First-principles data

At the r²SCAN level, KPd2P2 (C2/m) shows an energy above the convex hull of 1 meV per atom, a cohesive energy (E_coh) of 3.74 eV atom⁻¹, a total density of states (TDOS) at EF of 0.27 per eV per atom, a γ_band of 3.25 mJ/(mol K²) and a D_calc of 4.64 g/cm3. At the r²SCAN level, Ta₂WCr (P4/mmm) shows an energy above the convex hull of 77 meV per atom, a cohesive energy (E_coh) of 6.82 eV atom⁻¹, a total density of states (TDOS) at EF of 0.78 per eV per atom, a γ_band of 7.36 mJ/(mol K²), a D_calc of 15.63 g/cm3 and a formation energy with SOC of 0.015 eV atom⁻¹. According to r²SCAN, LaAu₁₀Al₂ (Fmmm) has an energy above the convex hull of 15 meV per atom, a cohesive energy (E_coh) of 3.89 eV atom⁻¹, a total density of states (TDOS) at EF of 0.35 per eV per atom, a γ_band of 10.8 mJ/(mol K²), a D_calc of 14.59 g/cm3 and a formation energy with SOC of -0.406 eV atom⁻¹. At the r2SCAN+rVV10 level, SrIrSi (P4/nmm) shows an energy above the convex hull of 0.0 meV per atom, a cohesive energy (E_coh) of 5.59 eV atom⁻¹, a total density of states (TDOS) at EF of 0.44 per eV per atom, a γ_band of 3.09 mJ/(mol K²), a D_calc of 7.09 g/cm3 and a formation energy with SOC of -0.782 eV atom⁻¹.